Formula & Space group & Method & Remark & Total spin moment [μB per formula unit] \\
\hline
Rh4Fe & R-3m & HSEsol & another spin order may be lower & 4.42 \\
NaCl-type AsGe & - & DFT (r2SCAN) & - & 0.00 \\
normal spinel Mg$_2$O$_4$Sn & - & HSEsol & - & 0.00 \\
vanadium tin tantalum selenide (VSn$_2$TaSe$_8$) & P2/m & rev-vdW-DF2 & - & 0.36 \\
aluminum tin fluoride (Al$_2$Sn$_3$F$_{12}$) & P$\bar{3}$m1 & DFT (r2SCAN) & - & 0.00 \\
Tb$_2$CH$_2$ & P$\bar{3}$m1 & DFT-PBE & 4f moments left out & 0.00 \\
strontium titanium oxide (SrTi$_2$O$_4$) & Cmcm & r²SCAN+U & - & 0.00 \\
AlInMgSb$_4$Sn & I$\bar{4}$ & DFT (r2SCAN) & - & 0.00 \\
Ta2CrRh9 & P-3m1 & BEEF-vdW & another spin order may be lower & 1.57 \\
Cs3Ni2I7 & Pmm2 & r²SCAN+rVV10 & - & 0.00 \\
Br$_3$Li$_6$N & Fm$\bar{3}$m & DFT-PBE & - & 0.00 \\
Ba$_2$O$_6$Rb$_2$ & I2$_1$3 & DFT (r2SCAN) & - & 0.00 \\
hafnium tungsten carbide (HfW$_2$C$_3$) & P6$_3$/mmc & DFT (r2SCAN) & - & 0.00 \\
intermetallic Co$_2$CuAl$_3$ & P$\bar{3}$m1 & DFT (r2SCAN) & - & 0.00 \\
GeO$_2$Ti$_2$ & Pnma & DFT (r2SCAN) & - & 0.00 \\
P$_4$Pd$_2$PtS$_2$ & P2$_1$/c & r²SCAN+rVV10 & - & 0.00 \\
rhenium beryllium aluminum silicide (Re$_3$BeAlSi$_4$) & P1 & DFT (r2SCAN) & - & 0.00 \\
KMn2O(BO3) & C2 & r²SCAN+U & - & 0.00 \\
copper gallium silicide (CuGaSi$_2$) & C2/m & DFT (r2SCAN) & - & 0.00 \\
Y4CdS2 & Cmcm & DFT-PBEsol & - & 0.00 \\
silver chromium chloride (Ag$_5$CrCl$_8$) & Cmmm & r²SCAN+U & - & 0.00 \\
molybdenum ruthenium iridium oxide (MoRuIrO$_6$) & P3m1 & hybrid DFT (HSE06) & another spin order may be lower & 1.86 \\
VZrS3Te & P3m1 & OFR2 & another spin order may be lower & 1.15 \\
intermetallic Rb$_2$Au$_3$ & Immm & r²SCAN+rVV10 & - & 0.00 \\
titanium phosphide (Ti$_5$P$_3$) & P6$_3$/mcm & DFT (r2SCAN) & the magnetic order is undecided & 1.0 \\
potassium mercury bromide (K$_2$HgBr$_4$) & P2$_1$/m & r²SCAN+rVV10 & - & 0.00 \\
calcium magnesium nitride (CaMgN$_2$) & P6$_3$/mmc & hybrid DFT (HSE06) & - & 0.00 \\
titanium manganese antimonide (TiMnSb) & Pnma & DFT (r2SCAN) & doubtful & 2.03 \\
intermetallic MgAu$_2$Ga & P6$_3$/mmc & DFT-PBE & - & 0.00 \\
Y3Te4 & C2/m & r²SCAN+rVV10 & - & 0.00 \\
NaAc2FeS6 & Fm-3m & PBEsol+SOC & another spin order may be lower & 2.74 \\
strontium indium germanide (Sr$_5$InGe$_2$) & I4/mcm & DFT (r2SCAN) & - & 0.00 \\